rhombohedral CsGeBr3 (R3m, no. 160) | r²SCAN | unit-cell volume (hexagonal axes, Z = 3): 550.6 Å³